Calculated properties

When Cd(Al) (site 2 of 4) in ordered Sc0.125In0.375Al0.5N (P3m1) (25% Cd doping) is calculated with PBEsol (remark: doubtful: the cell isn't fully relaxed), the total spin magnetic moment of the cell is 0.436 μ_B and the largest on-site spin moment is 0.238 μ_B.
We ran optB88-vdW on Se(N) in CN (Pnnm) (1/32 substitution) and found that its total spin magnetic moment of the cell is 1 μ_B and its largest on-site spin moment is 0.365 μ_B.
When Ti(i)⁰ in CaMg2Ti2O7 (Imm2) (supercell size: 24 atoms) is calculated with PBEsol (remark: doubtful: the moment doesn't fit the electron count, so bands are partly filled on this k-mesh), the total spin magnetic moment of the cell is 2.458 μ_B and the largest on-site spin moment is 0.591 μ_B.
When V(W)⁰ in hexagonal tungsten trioxide (P63/mcm) (supercell size: 24 atoms) is calculated with r2SCAN, the total spin magnetic moment of the cell is 4 μ_B and the largest on-site spin moment is 0.806 μ_B.